## CdHgTe2 (No. 115)
optB88-vdW results
conventional cell volume: 149.0 Å³
number of formula units Z: 1

## Ag2CdGeTe2Se2 (No. 5)
DFT (PBEsol) results
unit cell volume: 452.3 Å³
number of atoms in the cell: 16
volume per atom: 28.27 Å³

## SnBiAsTe (R-3m)
r2SCAN+rVV10 results
conventional cell volume (hexagonal axes, 24 atoms): 691.7 Å³

## TiMo5Si4 (P4/mmm)
DFT (PBEsol) results
unit cell volume (Z = 1): 141.4 Å³
volume per atom: 14.14 Å³

## MgHg3Te4 (P-43m)
PET-MAD-S 1.6+D3(BJ) (machine-learned potential) results
cell volume: 275.5 Å³
number of atoms in the cell: 8

## Ba2CoO4 (No. 14)
r2SCAN+U results
conventional cell volume (28 atoms): 475.2 Å³

## MgZnTe2 (Pmn21)
DFT (r2SCAN) results
conventional cell volume: 248.6 Å³
number of formula units Z: 2

## TaW2B (Cmcm)
DFT (r2SCAN) results
volume of the unit cell: 221.3 Å³
number of formula units Z: 4

## TiAu2Zn2 (No. 63)
DFT (r2SCAN) results
cell volume V (20 atoms): 317.0 Å³

## lanthanum aluminum germanide (No. 109)
hybrid DFT (HSE06) results
unit cell volume: 279.8 Å³
number of atoms in the cell: 12

## Ba2La2Zn13 (No. 139)
r2SCAN+rVV10 results
cell volume V: 735.8 Å³
number of formula units Z: 2
volume per atom: 21.64 Å³

## Bi2NbO5 (No. 2)
r2SCAN+rVV10 results
unit-cell volume: 973.4 Å³
number of formula units Z: 8

## YSc3O6 (No. 148)
DFT (r2SCAN) results
volume of the unit cell (hexagonal axes, 30 atoms): 394.4 Å³
volume per atom: 13.15 Å³

## stannite Cu2ZnSiTe4 (No. 121)
r2SCAN+rVV10 results
cell volume V: 418.7 Å³
number of formula units Z: 2

## Tl2SnP2S6 (No. 147)
rev-vdW-DF2 results
conventional cell volume: 269.5 Å³
number of atoms in the cell: 11

## MnMoN2 (No. 29)
DFT (r2SCAN) results
unit cell volume (Z = 4): 169.1 Å³

## NaNO2 (Imm2)
DFT (PBE) results
unit cell volume: 112.6 Å³
number of formula units Z: 2

## SrFeBi2O6 (No. 146)
PET-OMat-S (machine-learned potential) results
cell volume (hexagonal axes): 455.3 Å³
number of atoms in the cell: 30
volume per atom: 15.18 Å³

## SnSi2GeO8 (Pmmm)
DFT (PBE) results
unit cell volume: 116.5 Å³
number of atoms in the cell: 12
volume per atom: 9.710 Å³

## Ba8AgAu2 (No. 12)
DFT (r2SCAN) results
cell volume: 980.8 Å³
number of formula units Z: 2

## EuGa2Se4 (No. 70)
BLYP results
cell volume V: 6548 Å³
number of formula units Z: 32

## Cr3AlB2 (No. 59)
DFT (r2SCAN) results
cell volume: 118.6 Å³
number of atoms in the cell: 12

## TaPtAl2 (No. 65)
hybrid DFT (HSE06) results
unit cell volume: 123.6 Å³
number of atoms in the cell: 8
volume per atom: 15.45 Å³

## InGaTe2 (No. 160)
MACE-MPA-0+D3(BJ) (machine-learned potential) results
cell volume (hexagonal axes): 377.0 Å³
number of formula units Z: 3

## PtRh2Cd (Cmmm)
HSE03 results
unit cell volume: 121.2 Å³
number of formula units Z: 2

## diamond cubic Si (Fd-3m)
RPBE results
unit cell volume (8 atoms): 166.2 Å³
volume per atom: 20.77 Å³

## CaAu4P2 (No. 166)
r2SCAN+SOC results
unit cell volume (hexagonal axes, Z = 3): 397.2 Å³

## Hg7Zn24SiSe32 (No. 8)
HSEsol results
unit cell volume: 3035 Å³
number of atoms in the cell: 128

## Nb2InC (R-3m)
DFT (LDA) results
unit-cell volume (hexagonal axes): 183.3 Å³
number of formula units Z: 3

## Cd2CrAl3O8 (R-3m)
PET-OMat-S (machine-learned potential) results
volume of the conventional unit cell (hexagonal axes): 467.2 Å³
number of formula units Z: 3

## Co2CuSn (No. 139)
DFT (r2SCAN) results
cell volume V (8 atoms): 106.3 Å³
volume per atom: 13.29 Å³

## ThCu2Si2 (No. 139)
DFT (r2SCAN) results
conventional cell volume: 165.3 Å³
number of formula units Z: 2